DFT results

Within DFT (PBE), L12 TaIr3 is found to have a cell volume V (Z = 1) of 60.42 Å³.
Within SevenNet-l3i5+D3(BJ) (machine-learned potential), rhombohedral InAl5N6 (R3) is found to have a cell volume V (hexagonal axes, 36 atoms) of 401.1 Å³.
Within DFT (r2SCAN), monoclinic Lu2Hf4O11 (Cm) is found to have a cell volume V of 808.5 Å³ and a number of formula units Z of 4.
Within DFT-LDA, monoclinic Ca2SeS2 (C2/m) is found to have a cell volume V (10 atoms) of 222.9 Å³.
cubic perovskite CaTiO3 was studied in DFT (PBE), where its cell volume V equals 58.40 Å³ and its number of formula units Z equals 1.
AgNbCl6 (C2) was studied in r2SCAN+rVV10, where its cell volume V equals 414.9 Å³ and its number of atoms in the cell equals 16.
Within DFT (r2SCAN), monoclinic Zr3Ga9H (Cm) is found to have a cell volume V (26 atoms) of 421.2 Å³ and a volume per atom of 16.20 Å³.
Within hybrid DFT (HSE06), tetragonal YRuCoB2 (I-4m2) is found to have a cell volume V of 131.4 Å³, a number of atoms in the cell of 10 and a volume per atom of 13.14 Å³.
orthorhombic LaNi2Al3 (Cmcm) was studied in DFT (r2SCAN), where its cell volume V (Z = 4) equals 403.2 Å³.
Within PBEsol+D3(BJ), hexagonal CaZnOS (P6_3mc) is found to have a cell volume V of 132.1 Å³, a number of atoms in the cell of 8 and a volume per atom of 16.51 Å³.
Within DFT (PBEsol), trigonal LaLiCu2Ni2 (P-3m1) is found to have a cell volume V of 90.90 Å³ and a number of formula units Z of 1.
As2S2Se (Pnnm) was studied in DFT (PBEsol), where its cell volume V equals 218.6 Å³ and its number of atoms in the cell equals 10.
tetragonal Na2TaNbO6 (P4/m) was studied in DFT (PBE), where its cell volume V (10 atoms) equals 121.4 Å³.
Within DFT (PBEsol), Ru2CoNi (Pmmm) is found to have a cell volume V of 47.46 Å³, a number of formula units Z of 1 and a volume per atom of 11.87 Å³.
Within DFT (r2SCAN), orthorhombic LaMn2Ni3 (Amm2) is found to have a cell volume V of 187.4 Å³ and a number of formula units Z of 2.
monoclinic Co4B3 (C2/c) was studied in DFT (PBEsol), where its cell volume V equals 224.9 Å³, its number of atoms in the cell equals 28 and its volume per atom equals 8.032 Å³.
trigonal HfTaC (P3m1) was studied in rev-vdW-DF2, where its cell volume V equals 44.43 Å³ and its number of atoms in the cell equals 3.
Within revTPSS, YbGa2Al2 (I4/mmm) is found to have a cell volume V (Z = 2) of 188.2 Å³ and a volume per atom of 18.82 Å³.
Within DFT-LDA, ZnAl2Se4 (I-4) is found to have a cell volume V (Z = 2) of 320.5 Å³.
Within rev-vdW-DF2, ZnGa2Se4 (Cm) is found to have a cell volume V (Z = 2) of 331.7 Å³.
trigonal SrPa2O6 (P-3m1) was studied in hybrid DFT (HSE06), where its cell volume V (9 atoms) equals 124.7 Å³ and its volume per atom equals 13.86 Å³.
trigonal Pb2Hg4SSe5 (P3m1) was studied in DFT (PBEsol), where its cell volume V equals 372.1 Å³, its number of atoms in the cell equals 12 and its volume per atom equals 31.01 Å³.
Ca3Ag (P-6m2) was studied in DFT-LDA, where its cell volume V (4 atoms) equals 130.0 Å³.
orthorhombic TiVO4 (C222_1) was studied in hybrid DFT (HSE06), where its cell volume V (Z = 4) equals 267.1 Å³.
Within DFT (PBEsol), NiAu2 (C2/m) is found to have a cell volume V of 177.5 Å³ and a number of formula units Z of 4.
cubic CsSnF3 (P2_13) was studied in DFT (PBE), where its cell volume V equals 568.0 Å³, its number of formula units Z equals 4 and its volume per atom equals 28.40 Å³.
Within DFT (r2SCAN), cubic Zr7Te (Fm-3m) is found to have a cell volume V of 723.8 Å³ and a number of formula units Z of 4.
Within hybrid DFT (HSE06), tetragonal Ti5Pt4Al (P4/mmm) is found to have a cell volume V of 156.6 Å³, a number of atoms in the cell of 10 and a volume per atom of 15.66 Å³.
Within r2SCAN+rVV10, monoclinic RbAcVS4 (P2_1/m) is found to have a cell volume V of 394.4 Å³, a number of formula units Z of 2 and a volume per atom of 28.17 Å³.
TiCuAl4 (Cmmm) was studied in DFT-LDA, where its cell volume V (12 atoms) equals 208.2 Å³.
YHfB4 (P6/mmm) was studied in DFT (r2SCAN), where its cell volume V (6 atoms) equals 65.46 Å³ and its volume per atom equals 10.91 Å³.
Within PET-OMAD-S (machine-learned potential), Al2Se3 (P61) is found to have a cell volume V (Z = 6) of 726.2 Å³ and a volume per atom of 24.21 Å³.